Calculated properties

We ran r2SCAN on Pt3AgB (space group C2/m) and found that its unscreened plasma energy of the conduction electrons is 5.40 eV, its smallest eigenvalue of the unscreened plasma frequency tensor is 5.10 eV, its energy of the lowest plasmon mode is 22.03 eV, its plasmonic quality factor −ε1/ε2 at 633 nm is 0.47, its solar absorptance at zero transmittance is 36 % and its visible transmittance T_vis at a film thickness of 10 nm is 30 %. When glassy Ta₀.₃₇Hf₀.₃₅Ge₀.₂₂W₀.₀₆Ox is calculated with r²SCAN+rVV10 (remark: a learned potential made the glass; this method failed its lab check; its conductivities tend to be low), the Allen-Feldman thermal conductivity at 300 K is 0.635 W m⁻¹ K⁻¹ and the thermal diffusivity at 300 K is 0.288 mm²/s. We ran r²SCAN+U on O3 Sr2 V1 (space group No. 164) and found that its largest site-resolved magnetic moment is 2.27 μ_B, its saturation magnetisation μ_0M_s is 0.00 T and its energy of the lowest non-ferromagnetic order relative to the ferromagnetic state is -51 meV per magnetic atom. When O4 Pb2 Ti1 (space group No. 62) is calculated with r2SCAN, the electron m* (∥ a) is 0.69 m_0, the electron effective mass along the c axis is 0.85 m_0 and the electron mass parallel to the b-axis is 1.3 m_0. When In9 Nd11 Ni4 (space group No. 65) is calculated with r2SCAN, the density of states at the Fermi level is 0.57 per eV per atom. We ran r²SCAN+rVV10 on Cl6 Se2 Tl1 (space group No. 15) and found that its transport spin polarization Pt is -99 %. When B12 K1 Np1 (space group No. 225) is calculated with r2SCAN, the ε2^inter(0.5 eV) is 4.1, the ε2^inter(0.75 eV) is 3.6, the ε2^inter(1 eV) is 3.4, the ε2^inter(1.25 eV) is 3.2, the ε2^inter(1.5 eV) is 3.9 and the ε2^inter(2 eV) is 3.5. We ran r²SCAN+U on O2 V1 (space group No. 29) and found that its C11 is 354 GPa, its C12 is 181 GPa, its C13 is 146 GPa, its C22 is 344 GPa, its C23 is 174 GPa and its C33 is 402 GPa. When I2 Y1 (space group No. 160) is calculated with r²SCAN+rVV10, the hull distance is 0.0 meV/atom, the cohesive energy (E_coh) is 3.91 eV atom⁻¹, the D_calc is 5.29 g cm⁻³ and the formation energy per atom including spin-orbit coupling is -1.477 eV atom⁻¹. We ran r2SCAN on Fe1 Ir2 (space group No. 164) and found that its computed band gap Eg is 0.00 eV. We ran MACE-MPA-0 (machine-learned potential) on Hf1 Mg4 Zr1 (space group No. 71) and found that its E_f is 0.14 eV atom⁻¹. We ran r2SCAN on Ni3PdZn4 (space group R-3m) and found that its Ni 3d partial density of states at the Fermi level per eV per Ni atom is 0.70, its Pd 4d partial density of states at the Fermi level per eV per Pd atom is 0.25 and its Zn 3d partial density of states at the Fermi level per eV per Zn atom is 0.009.